Simulation summary

At the r2SCAN meta-GGA level, tetragonal Ba$_{3}$YMg$_{4}$ (P4/mmm, tetragonal) shows an electron occupation of the 5p subshell per barium atom of 6.0, an E$_{F}$-referenced center of mass of the occupied Ba 5p partial DOS of -14.19 eV, an electron occupation of the 4d subshell per yttrium atom of 2.5 and an E$_{F}$-referenced center of mass of the occupied Y 4d partial DOS of -0.98 eV.

At the r2SCAN meta-GGA level, tetragonal Y$_{2}$MnPt$_{3}$Si$_{4}$ (P$\bar{4}$m2, tetragonal) shows a partial DOS of Y 4d states at E$_{F}$ per eV and Y atom of 0.36, a partial DOS of Mn 3d states at E$_{F}$ per eV and Mn atom of 0.34, a partial DOS of Pt 5d states at E$_{F}$ per eV and Pt atom of 0.13 and a partial DOS of Si 3p states at E$_{F}$ per eV and Si atom of 0.19.

At the r2SCAN meta-GGA level, tetragonal Be$_{2}$SnGeP$_{4}$ (I$\bar{4}$, tetragonal) shows a theoretical density of 3.71 g/cm^3, an energy above the lowest-energy combination of other phases of 15 meV per atom and a cohesive energy of 3.84 eV/atom.

At the r2SCAN meta-GGA level, Mn3FeNi12 (P4/mmm) shows an electron occupation of the 3d subshell per manganese atom of 5.7, an E$_{F}$-referenced center of mass of the occupied Mn 3d partial DOS of -2.56 eV, an electron occupation of the 3d subshell per iron atom of 6.6, an E$_{F}$-referenced center of mass of the occupied Fe 3d partial DOS of -3.64 eV, an electron occupation of the 3d subshell per nickel atom of 8.8 and an E$_{F}$-referenced center of mass of the occupied Ni 3d partial DOS of -2.22 eV.

According to r2SCAN meta-GGA, the neutral sulfur self-interstitial (S$_\text{i}$) in rhombohedral Zr$_{4}$SnS$_{8}$ (R$\bar{3}$m, rhombohedral) (26-atom supercell, referenced to the pure elements) has an energy of formation of 0.97 eV.

According to r2SCAN meta-GGA, Rh2VSn (I4/mmm) has a theoretical density of 10.21 g/cm^3, an energy above the lowest-energy combination of other phases of -25 meV per atom, a cohesive energy of 5.16 eV/atom and a DOS at the Fermi level of 0.36 per eV per atom.

According to HSE06 hybrid DFT, Ti3Ir2NiAl3 (P-62m) has an atomic volume of 14.6 Å³ per atom.

At the r²SCAN+rVV10 level, Cmcm LaRh(010) on I4/mmm BaO2(001) shows a shortest distance across the interface of 2.10 Å and an interfacial dipole energy of 0.613 eV.

At the r2SCAN meta-GGA level, triclinic Ba$_{2}$ZnSc(BO$_{3}$)$_{3}$ (P$\bar{1}$, triclinic) (absolute temperature 600 K) shows a median phonon mean free path for heat conduction of 21 nm, a median velocity of the phonons responsible for heat conduction of 2.7 km/s and a median lifetime of heat-carrying phonons of 5.8 ps.

According to SCAN, rhombohedral MgPtO$_{3}$ (R3c, rhombohedral) has a theoretical widest band gap in the vicinity of the Fermi level of 1.752 eV and a theoretical E$_{LUMO}$ − E$_{HOMO}$ of 1.752 eV.

At the r2SCAN meta-GGA level, the 2p core orbital of sulfur in monoclinic SrNi$_{2}$S$_{4}$ (P2$_{1}$/m, monoclinic) (reference: 2H-TaS2, in space group 194) shows a core-electron binding energy (CEBE) measured from the VB top of 161.54 eV, a core-level binding energy shift of 0.73 eV, an initial-state contribution to the core-level shift of 0.50 eV and a final-state screening contribution to the chemical shift of 0.23 eV.

At the RPA@r²SCAN level, Hf2ZrIn (P4/mmm) shows a ΔE$_{f}$ of -0.11 eV/atom.

According to r2SCAN meta-GGA, orthorhombic La$_{2}$SbS (Imma, orthorhombic) (fixed La$_{2}$SbSe cell) has a mean NN distance of 3.131 Å and an avg. NN distance at the S site (6 neighbors) of 3.133 Å.

According to r2SCAN meta-GGA, monoclinic NbNi$_{4}$IrCuTe$_{2}$ (C2/m, monoclinic) (element: Cu) has an average Cu 2p3/2 screening shift of 0.36 eV.

According to r²SCAN+rVV10, rhombohedral Eu$_{2}$PI (R$\bar{3}$m, rhombohedral) (remark: may be too low, without LO-TO splitting) has an upper limit of the phonon spectrum of 258 cm⁻¹.

At the r2SCAN meta-GGA level, rhombohedral CaPd$_{4}$AlSn$_{2}$ (R$\bar{3}$m, rhombohedral) shows an electron occupation of the 4d subshell per palladium atom of 9.4, an E$_{F}$-referenced center of mass of the occupied Pd 4d partial DOS of -3.48 eV, an electron occupation of the 3p subshell per aluminum atom of 2.0, an E$_{F}$-referenced center of mass of the occupied Al 3p partial DOS of -4.40 eV, an electron occupation of the 5s subshell per tin atom of 1.4 and an E$_{F}$-referenced center of mass of the occupied Sn 5s partial DOS of -7.92 eV.

At the DFT (PBEsol) level, tetragonal MgBeHg$_{2}$S$_{4}$ (I$\bar{4}$2m, tetragonal) shows a lowest zone-center optical phonon frequency (negative if imaginary) of 40.69 cm⁻¹.

At the v2-sregTM level, the neutral titanium vacancy (V$_\text{Ti}$) in tetragonal HfTiSb (P4/nmm, tetragonal) (periodic cell with 24 atoms) shows a density of electronic states g(E) within roughly 0.4 eV on either side of the Fermi level of 0.696 states/eV per atom.

At the r²SCAN+U level, trigonal CaMnTeO$_{6}$(11$\bar{2}$1) (P312, trigonal) (a half-occupied layer of O termination above a half-occupied layer of CaO$_{2}$, a half-occupied layer of O and MnTe) shows a local magnetic moment of the topmost Mn atoms of 2.35 Bohr magnetons.

According to r2SCAN meta-GGA, orthorhombic K$_{2}$HfO$_{3}$(100) (Cmcm, orthorhombic) has a surface formation energy of 0.51 J/m2.

At the r2SCAN meta-GGA level, the 193Ir Mössbauer parameters of monoclinic Cs$_{2}$K$_{2}$IrO$_{6}$ (C2/m, monoclinic) shows an isomeric shift of iridium referred to Ir metal of 2.29 mm/s.

At the r2SCAN meta-GGA level, hexagonal Ca$_{2}$RhIn$_{3}$ (P6$_{3}$/mmc, hexagonal) shows a density of states at the Fermi level of 0.48 per eV per atom.

At the DD-RSH-CAM level, monoclinic BaSrTiSe$_{4}$ (P2$_{1}$/m, monoclinic) shows a theoretical electronic band gap of 3.24 eV.

According to HSE06 + spin-orbit coupling, mobile electrons in hexagonal W$_{2}$Se$_{3}$S (P$\bar{6}$m2, hexagonal) has a thermoelectric power (TEP) at 600 K with doping of 1e+18 per cubic centimetre of -488 μV/K, a thermoelectric power (TEP) at 600 K with doping of 1e+19 per cubic centimetre of -291 μV/K and a thermoelectric power (TEP) at 600 K with doping of 1e+20 per cubic centimetre of -104 μV/K.

According to r²SCAN+rVV10, tetragonal CsNaTl$_{2}$Br$_{8}$ (I$\bar{4}$, tetragonal) has an avg. Bader charge (Cs) of 0.84 e, an avg. Bader charge (Na) of 0.91 e, an avg. Bader charge (Tl) of 1.12 e and an avg. Bader charge (Br) of -0.50 e.

According to r2SCAN meta-GGA, tetragonal SrCu$_{6}$As$_{4}$ (I4/mmm, tetragonal) has a plasma energy of 4.16 eV, a root mean square (RMS) electron velocity on the Fermi surface of 5.85 ×10⁵ m/s, a ρ$_{0λ}$ product of 17.3 ×10⁻¹⁶ Ω m², a ħω_p,min of 3.72 eV, an ω$_{p}$,max of 4.36 eV and a ρλ product along the best axis of 16.2 ×10⁻¹⁶ Ω m².

At the r2SCAN meta-GGA level, tetragonal La$_{9}$InSn$_{2}$ (P4/mmm, tetragonal) (remark: metallic, and in good metals electrons carry most of the heat) shows a bulk modulus divided by modulus of rigidity of 1.61, a speed of sound (longitudinal) of 3.25 km/s, a transverse elastic wave velocity v$_{t}$ of 1.89 km/s, a v$_{m}$ of 2.10 km/s, a characteristic Debye temperature Θ of 196 K and a minimum lattice thermal conductivity κ$_{min}$ of 0.39 W/(m·K).

At the r²SCAN + spin-orbit coupling level, electrons in CsBr3 (Pnma) (remark: The electrons are so heavy that they may hop rather than move in bands, which the calculation assumes) shows a thermoelectric power (TEP) at 300 K with doping of 1e+18 per cubic centimetre of -753 μV/K, a thermoelectric power (TEP) at 300 K with doping of 1e+19 per cubic centimetre of -555 μV/K, a thermoelectric power (TEP) at 300 K with doping of 1e+20 per cubic centimetre of -357 μV/K and a thermoelectric power (TEP) at 300 K with doping of 1e+21 per cubic centimetre of -162 μV/K.

At the SevenNet-l3i5 (machine-learned potential) level, orthorhombic Ta$_{2}$Ni$_{3}$PdAu$_{2}$ (Ibam, orthorhombic) (Ibam-type order, 25% pairs of dissimilar atoms) (remark: doubtful: it relaxed to a cell whose proportions differ from the given one's by over 8%) shows an energy per atom referenced to the C222 atomic arrangement of -41.48 meV per atom.

According to r2SCAN meta-GGA, Ba2Au3Sn4Ge (P-4m2) has a real permittivity ε′ at 633 nm of -1.3 and an imaginary dielectric function ε$_{2}$(633 nm) of 18.

As measured, CsDyCdSe3 (Cmcm) has a band gap of 2.57 eV (single crystal, (010) face). At the PBE0 level, CsDyCdSe3 (Cmcm) (on the r2SCAN+rVV10 structure) (remark: 4f levels left out) shows a theoretical lowest direct bandgap of 3.77 eV.

At the r²SCAN+U+rVV10 level, triclinic TlSn$_{2}$VBr$_{8}$ (P$\bar{1}$, triclinic) shows a theoretical lowest direct bandgap of 1.11 eV and a theoretical band-gap energy (incl. SOC) of 1.07 eV.